First-principles data

## Ba2TiOF6 (space group #9)
r2SCAN+U+rVV10 results
volume of the conventional unit cell: 663.2 Å³
number of formula units Z: 4
volume per atom: 16.58 Å³

## CaAl2B2O7 (space group R32)
PBEsol results
unit-cell volume (hexagonal axes, 36 atoms): 471.6 Å³

## CdZnSn2O6 (space group R3)
SevenNet-0 (machine-learned potential) results
conventional cell volume (hexagonal axes): 381.8 Å³
number of formula units Z: 3
volume per atom: 12.73 Å³

## TiCoZn2 (space group #123)
PBEsol results
unit cell volume: 52.14 Å³
number of formula units Z: 1
volume per atom: 13.04 Å³

## La4Cu4AsP3 (space group #44)
r2SCAN results
conventional cell volume: 488.4 Å³
number of formula units Z: 2

## LuBr3 (space group #176)
HSE06+D3 results
cell volume V: 285.0 Å³
number of atoms in the cell: 8
volume per atom: 35.63 Å³

## ZnHg3S2Se2 (space group #5)
r2SCAN+D3(BJ) results
cell volume: 407.1 Å³
number of atoms in the cell: 16

## cubic Na3PSe4 (space group #217)
LDA results
volume of the conventional unit cell: 358.4 Å³
number of atoms in the cell: 16
volume per atom: 22.40 Å³

## C4F12O5Sb2 (space group C2/c)
HSE06+D3(BJ) results
cell volume V: 1342 Å³
number of formula units Z: 4
volume per atom: 14.59 Å³

## Ca2Pd4SiGeAs2 (space group #38)
HISS results
cell volume V: 365.7 Å³
number of formula units Z: 2

## Mg2ZnTe3 (space group #9)
r2SCAN results
unit-cell volume: 768.0 Å³
number of atoms in the cell: 24

## CuAu-ordered AlInAs2 (space group P-4m2)
PW91 results
conventional cell volume (4 atoms): 104.8 Å³

## Mg2Pt5Ga (space group Pbam)
r2SCAN results
cell volume: 240.0 Å³
number of formula units Z: 2

## Li3Sr4Ag (space group Im-3m)
PBE results
conventional cell volume (Z = 2): 561.8 Å³
volume per atom: 35.11 Å³

## LuYCo10 (space group #191)
PBE results
volume of the unit cell (Z = 1): 163.8 Å³

## Pb2Hg2SeTe3 (space group #8)
PBE results
cell volume V (16 atoms): 578.1 Å³

## ordered Si0.5Sn0.5 (space group #95)
PBEsol results
unit cell volume: 213.5 Å³
number of atoms in the cell: 8

## RbAu (space group #221)
PBE results
cell volume V: 71.69 Å³
number of atoms in the cell: 2

## TaCuSe2 (space group #186)
PBEsol results
conventional cell volume (8 atoms): 145.4 Å³

## LaTiO3 (space group #140)
PBE results
unit cell volume (20 atoms): 247.6 Å³

## Ca2Fe2ZnSn6 (space group Cmcm)
PBE results
unit cell volume: 1064 Å³
number of formula units Z: 4

## Tl2Cd2Te3 (space group #62)
r2SCAN results
cell volume (Z = 4): 984.5 Å³

## FeCrSe2 (space group #164)
r2SCAN results
unit cell volume: 71.00 Å³
number of formula units Z: 1

## BeAl2Se4 (space group #111)
r2SCAN+rVV10 results
unit cell volume: 153.9 Å³
number of atoms in the cell: 7
volume per atom: 21.98 Å³